Sc4Rh3Ge (Pmmm) by r2SCAN -> volume of the unit cell 136.6 Å³, number of formula units Z 1
Al2TaNbO8 (P-1) by r2SCAN -> unit-cell volume 241.0 Å³, number of formula units Z 2
Cd3HgTe4 (R3m) by r2SCAN -> cell volume V (hexagonal axes) 849.3 Å³, number of formula units Z 3, volume per atom 35.39 Å³
ZrPt9Sn2 (P4/mmm) by r2SCAN -> unit cell volume (12 atoms) 195.6 Å³
WZ aluminium arsenide by PET-OMat-S (machine-learned potential) -> unit cell volume 94.22 Å³, number of formula units Z 2, volume per atom 23.55 Å³
Cu2GeSSe2 (Cmc2_1) by r2SCAN -> cell volume V 489.6 Å³, number of formula units Z 4
dilithium peroxide (P-6m2) by r2SCAN+D4 -> volume of the unit cell (4 atoms) 32.40 Å³, volume per atom 8.100 Å³
wurtzite ZnSe (P63mc) by r2SCAN -> unit cell volume 90.56 Å³, number of formula units Z 2, volume per atom 22.64 Å³
CsGeI3 (R3m) by revTPSS -> volume of the conventional unit cell (hexagonal axes) 656.2 Å³, number of atoms in the cell 15
Sb2S2Se (R3m) by r2SCAN+D3(BJ) -> cell volume (hexagonal axes, Z = 3) 375.6 Å³, volume per atom 25.04 Å³
Ti2NbIn (P4/mmm) by r2SCAN -> unit-cell volume (Z = 1) 73.32 Å³
Ca2PtRh3 (R-3m) by PBEsol -> unit cell volume (hexagonal axes) 314.3 Å³, number of formula units Z 3
Hg4STe3 (P-43m) by GAM -> conventional cell volume 292.2 Å³, number of formula units Z 1, volume per atom 36.52 Å³
TaNbN2 (P3m1) by PBE -> volume of the unit cell (4 atoms) 52.88 Å³
CoNiAl2 (Fm-3m) by AM05 -> cell volume V 185.0 Å³, number of formula units Z 4
Co7Zn6Ge2 (Fd-3m) by PBE -> unit cell volume (Z = 8) 1498 Å³, volume per atom 12.48 Å³